A (0 0 1) slab of NiLaSi2 in Cmcm, #63 (top layer NiLaSi2, then NiLaSi2) was studied in r2SCAN meta-GGA, where its surface formation energy equals 1.4 J/m². Within r2SCAN meta-GGA, a (10-11) slab of W3V4Ti2 in P-3m1, #164 (10.2 Å film) (remark: doubtful: the cells may be in different spin or electronic states, so their differences needn't come from the stated change) is found to have a surface formation energy of 2.5 J/m². Within GGA-PBEsol, the (11-20) surface of HgAlSCl in P3m1 (9.1 Å film) is found to have a surface formation energy of 0.2 J/m². Within r2SCAN meta-GGA, a (1 0 0) slab of MoZrO5 in C2/c, #15 is found to have a surface formation energy of 0.5 J/m². The (101) surface of Ag3Pb2Cl7 in Cm was studied in r2SCAN+rVV10, where its surface formation energy equals 0.4 J/m². A (1 1 0) slab of Ag4SbSe4 in C2/m, #12 (7.4 Å film) was studied in GGA-PBEsol, where its surface formation energy equals 0.3 J/m². A (2 0 1) slab of Li3B2N2 in Immm, #71 was studied in r2SCAN+rVV10, where its surface formation energy equals 0.7 J/m². The (001) surface of YAg4SnSb2Te8 in C2/m was studied in r2SCAN meta-GGA, where its surface formation energy equals 0.3 J/m². The (10-12) surface of InGeTe3 in P-31m was studied in r2SCAN+rVV10, where its surface formation energy equals 0.3 J/m². The (121) surface of Ti5VRh6 in Immm was studied in r2SCAN meta-GGA, where its surface formation energy equals 2.3 J/m². The (20-3) surface of Be8Sn8SbAs12P3 in C2 was studied in r2SCAN meta-GGA, where its surface formation energy equals 0.9 J/m². The (301) surface of Ag3Bi4O12 in Im-3 was studied in r2SCAN+rVV10, where its surface formation energy equals 1.0 J/m². Within r2SCAN meta-GGA, the (0001) surface of AlGeS in R-3m is found to have a surface formation energy of 0.0 J/m². Within r2SCAN meta-GGA, a (0 1 0) slab of AlInSr2S5 in Cmc21, #36 (top layer InS, then S) is found to have a surface formation energy of 0.6 J/m². The (10-17) surface of ThSc2Fe9 in R-3m was studied in r2SCAN meta-GGA, where its surface formation energy equals 2.1 J/m². Within r2SCAN+U, a (1 0 0) slab of MoMg2O4 in Pbca, #61 is found to have a surface formation energy of 1.4 J/m². A (0 1 0) slab of Cu5RuTi6 in Cmm2, #35 (19.6 Å film) was studied in r2SCAN+rVV10, where its surface formation energy equals 2.1 J/m². Within GGA-PBEsol, the (11-20) surface of InGa4P4As in R3m (5.9 Å film) is found to have a surface formation energy of 0.8 J/m². A (1 0 0) slab of perovskite SnCaO3 (top layer 2 O, then Ca) was studied in r2SCAN meta-GGA, where its surface formation energy equals 1.5 J/m². Within r2SCAN meta-GGA, a (5 1 0) slab of Ni3Fe7 in C2/m, #12 is found to have a surface formation energy of 2.3 J/m². A (1 1 -1) slab of Ti5Te8 in C2/m, #12 was studied in r2SCAN meta-GGA, where its surface formation energy equals 0.3 J/m². The (11-20) surface of Na2TiTeO6 in R-3 (8.1 Å film) was studied in N12 (remark: doubtful: it includes the strain energy of another functional's geometry), where its surface formation energy equals 1.0 J/m². The (210) surface of Zn4Sb2Te3 in P2221 was studied in r2SCAN+rVV10, where its surface formation energy equals 0.4 J/m². Within r2SCAN meta-GGA, a (2 0 1) slab of Ni4ScAs2 in P42/mnm, #136 (no spin) is found to have a surface formation energy of 1.6 J/m².